| Compound | Symmetry | Method | α_V/3 (300 K, full QHA, HSE06) [×10⁻⁶ K⁻¹] | expt. |
|---|---|---|---|---|
| TaN | P-62m | fully quasi-harmonic phonons in HSE06 (with r2SCAN's k-mesh correction) | 3.9 | linear thermal expansion coefficient 3.2 10⁻⁶/K (ε, hexagonal) |